Computed values

We ran DFT (r2SCAN) on RhCuSiS4 (space group Imma) (600 K) and found that its lattice component of thermal conductivity (κl) is 6.5 W/(m K), its lattice thermal conductivity without isotope scattering is 6.5 W/(m K), its lattice thermal conductivity κL for 100 nm grains is 3.9 W/(m K), its lattice component of thermal diffusivity is 2.7 mm²/s, its isochoric volumetric heat capacity is 2.41 MJ/(m³ K) and its heat-capacity-weighted anharmonic linewidth (% of frequency) is 2.4.

When Np2Li3RbS6 (space group C2/m) is calculated with hybrid DFT (HSE06), the theoretical Eg^dir is 2.17 eV.